crystal, symmetry, method, result
CuS₂/ZnTe(001), -, r2SCAN, interface energy -0.49 J/m²
BaSc₂S₃, P3̄m1, r2SCAN, interband ε2 (3 eV) 0.68; interband ε2 (5 eV) 6.3
CoNi₃Be₅, P3m1, r2SCAN, bulk modulus 192 GPa
Co₄Al₅Si, C2/m, r2SCAN, density 5.11 g/cm³; energy above competing phases 99 meV/atom; cohesive energy 4.53 eV/atom; states at Fermi level 0.54 per eV per atom